DFT results

LiHg2IO6 (space group R-3)
functional: DFT (r2SCAN)
field gradient Vzz (Li): 0.00 ×10²¹ V/m²
field gradient Vzz (I): -0.133 ×10²¹ V/m²
field gradient's asymmetry (I): 0.00
quadrupole coupling size (I): 2.21 MHz
highest NQR line (I): 0.663 MHz
field gradient Vzz (O): 13.3 ×10²¹ V/m²

ScCoNiSi2 (space group I-4m2)
functional: DFT (r2SCAN)
field gradient Vzz (Si): 1.08 ×10²¹ V/m²
field gradient's asymmetry (Si): 0.56

La2C2F (space group C2/c)
functional: DFT (r2SCAN)
field gradient Vzz (La): 10.8 ×10²¹ V/m²
field gradient's asymmetry (La): 0.72
quadrupole coupling size (La): 54.0 MHz
highest NQR line (La): 10.9 MHz
field gradient Vzz (C): -3.54 ×10²¹ V/m²
field gradient's asymmetry (C): 0.49

K2Pu3O8(SeO3)2 (space group P-1)
functional: r2SCAN+U
field gradient Vzz (K): -1.16 ×10²¹ V/m²
field gradient's asymmetry (K): 0.33
quadrupole coupling size (K): 1.69 MHz
highest NQR line (K): 0.862 MHz
field gradient Vzz (Se): -35.0 ×10²¹ V/m²
field gradient's asymmetry (Se): 0.07

zeolite ABW-type LiZnAsO4·H2O
functional: DFT (r2SCAN)
field gradient Vzz (Li): -0.059 ×10²¹ V/m²
field gradient's asymmetry (Li): 0.22
quadrupole coupling size (Li): 0.057 MHz
highest NQR line (Li): 0.029 MHz
field gradient Vzz (Zn): -2.46 ×10²¹ V/m²
field gradient's asymmetry (Zn): 0.21

Fe4O4(AsO4)3 (space group P-43m)
functional: r2SCAN+U
field gradient Vzz (Fe): 1.25 ×10²¹ V/m²
field gradient's asymmetry (Fe): 0.00
field gradient Vzz (As): -3.17 ×10²¹ V/m²
field gradient's asymmetry (As): 0.00
quadrupole coupling size (As): 23.8 MHz
highest NQR line (As): 11.9 MHz

CoInCr4Se8 (space group F-43m)
functional: DFT (r2SCAN)
field gradient Vzz (Co): 0.00 ×10²¹ V/m²
field gradient Vzz (In): 0.00 ×10²¹ V/m²
field gradient Vzz (Cr): -0.81 ×10²¹ V/m²
field gradient's asymmetry (Cr): 0.00
quadrupole coupling size (Cr): 2.95 MHz
highest NQR line (Cr): 1.47 MHz

Ca2Pt2Sn (space group C2/c)
functional: DFT (r2SCAN)
field gradient Vzz (Ca): 2.51 ×10²¹ V/m²
field gradient's asymmetry (Ca): 0.93
quadrupole coupling size (Ca): 2.48 MHz
highest NQR line (Ca): 0.481 MHz
field gradient Vzz (Sn): -5.38 ×10²¹ V/m²
field gradient's asymmetry (Sn): 0.30

La5IrS4 (space group I4/m)
functional: r2SCAN+rVV10
field gradient Vzz (S): -1.27 ×10²¹ V/m²
field gradient's asymmetry (S): 0.16
quadrupole coupling size (S): 2.13 MHz
highest NQR line (S): 1.07 MHz

TlCd2InCl8 (space group C2/m)
functional: r2SCAN+rVV10
field gradient Vzz (Tl): -12.0 ×10²¹ V/m²
field gradient's asymmetry (Tl): 0.24
field gradient Vzz (Cd): -5.30 ×10²¹ V/m²
field gradient's asymmetry (Cd): 0.00
field gradient Vzz (In): -3.34 ×10²¹ V/m²
field gradient's asymmetry (In): 0.11

ordered Mg0.5Zn0.5Ir (space group C2/m)
functional: DFT (r2SCAN)
field gradient Vzz (Mg): -2.54 ×10²¹ V/m²
field gradient's asymmetry (Mg): 0.09
quadrupole coupling size (Mg): 12.2 MHz
highest NQR line (Mg): 3.66 MHz
field gradient Vzz (Zn): -7.71 ×10²¹ V/m²
field gradient's asymmetry (Zn): 0.05

La2Ir3PdGe4 (space group P-4m2)
functional: DFT (r2SCAN)
field gradient Vzz (La): 5.24 ×10²¹ V/m²
field gradient's asymmetry (La): 0.53
quadrupole coupling size (La): 26.1 MHz
highest NQR line (La): 5.43 MHz
field gradient Vzz (Pd): 5.95 ×10²¹ V/m²
field gradient's asymmetry (Pd): 0.00